{"compound": "La5PTe4", "space_group": "I4/mmm", "method": "r2SCAN+rVV10", "interband contribution to ε2 at 0.5 eV": 18, "interband contribution to ε2 at 0.75 eV": 16, "interband contribution to ε2 at 1 eV": 6.6, "interband contribution to ε2 at 1.25 eV": 3.3, "interband contribution to ε2 at 1.5 eV": 2.4, "interband contribution to ε2 at 2 eV": 2.7}